{"formula": "SbAsTe₃", "sg": "#62", "xc": "HSE06", "calculated minimum direct band gap [eV]": 0.83, "calculated fundamental gap including spin–orbit effects [eV]": 0.57, "calculated E_g^dir (with SOC) [eV]": 0.63}
{"formula": "Cs₂Pd₃USe₆", "sg": "#69", "xc": "HSE06", "calculated minimum direct band gap [eV]": 1.67}
{"formula": "V₃(PO₄)₄", "sg": "#14", "xc": "HSE06", "calculated minimum direct band gap [eV]": 2.69}
{"formula": "Sr₃CaCl₄F₄", "sg": "#99", "xc": "HSE06", "calculated minimum direct band gap [eV]": 7.15, "calculated fundamental gap including spin–orbit effects [eV]": 7.11}
{"formula": "CdTe (cadmium telluride)", "sg": "#62", "lab value": "CdTe (F-43m): band gap 1.45 eV (298 K); CdTe (cubic, F-43m): band gap 1.45 eV", "xc": "r2SCAN+rVV10", "calculated minimum direct band gap [eV]": 0.84, "calculated fundamental gap including spin–orbit effects [eV]": 0.64}
{"formula": "RaPbSn", "sg": "#156", "xc": "HSE06", "calculated minimum direct band gap [eV]": 0.20, "calculated fundamental gap including spin–orbit effects [eV]": 0.00}
{"formula": "Ga₂Te₃ (gallium(III) telluride)", "sg": "#9", "lab value": "Ga2Te3 (sphalerite, F-43m): density 5.75 g/cm³", "xc": "HSEsol", "calculated minimum direct band gap [eV]": 1.49, "calculated density [g/cc]": 5.66, "decomposition energy (negative if stable) [meV/atom]": -2}
{"formula": "Fe₂HfGe", "sg": "#225", "xc": "HSE06", "calculated minimum direct band gap [eV]": 1.74}
{"formula": "Cs₂LiMn(CN)₆", "sg": "#225", "xc": "HSE06", "calculated minimum direct band gap [eV]": 2.55}
{"formula": "Ba6BiB3S12", "sg": "P21/c", "xc": "r2SCAN+rVV10, corrected for spin-orbit coupling", "calculated minimum direct band gap [eV]": 2.54}
{"formula": "Cs₂Rb₃TlCl₆", "sg": "#12", "xc": "HSE06", "calculated minimum direct band gap [eV]": 5.28, "calculated fundamental gap including spin–orbit effects [eV]": 4.96, "calculated E_g^dir (with SOC) [eV]": 4.99}
{"formula": "LiNb3O5F6", "sg": "C2/c", "xc": "r2SCANh", "calculated minimum direct band gap [eV]": 4.71, "calculated fundamental gap including spin–orbit effects [eV]": 4.53, "calculated density [g/cc]": 3.88, "decomposition energy (negative if stable) [meV/atom]": 48}
{"formula": "Fr₂KYF₆", "sg": "#225", "xc": "HSE06", "calculated minimum direct band gap [eV]": 8.39, "calculated fundamental gap including spin–orbit effects [eV]": 8.09, "calculated E_g^dir (with SOC) [eV]": 8.09}
{"formula": "CeHfGe₂O₈", "sg": "#119", "xc": "HSE06", "calculated minimum direct band gap [eV]": 3.82, "calculated fundamental gap including spin–orbit effects [eV]": 3.66, "calculated E_g^dir (with SOC) [eV]": 3.69}
{"formula": "KB₃H₈ (potassium octahydrotriborate)", "sg": "#11", "xc": "HSE06", "calculated minimum direct band gap [eV]": 7.49, "calculated fundamental gap including spin–orbit effects [eV]": 7.36}
{"formula": "LaGaPo₂", "sg": "#166", "xc": "HSE06", "calculated minimum direct band gap [eV]": 1.41, "calculated fundamental gap including spin–orbit effects [eV]": 0.33, "calculated E_g^dir (with SOC) [eV]": 1.02}